1. TlGaF4 (I4/mcm): r²SCAN+rVV10 volume of the unit cell 344.9 Å³, number of atoms in the cell 24
2. B$_{2}$NaO$_{6}$Ta (Pmn2$_{1}$, no. 31): r²SCAN cell volume 263.4 Å³, number of atoms in the cell 20